Computed values

## Au4Ga3Pb3 intermetallic [P3m1]
AM05 results
unit cell volume (Z = 1): 227.9 Å³

## Nb4TeSe [Imma]
SCAN+rVV10 results
unit cell volume: 494.1 Å³
number of formula units Z: 4